We ran r²SCAN on RbYbP4O12 (P2_1/c) and found that its separation of the valence-band edges of the two spin channels is 0.21 eV.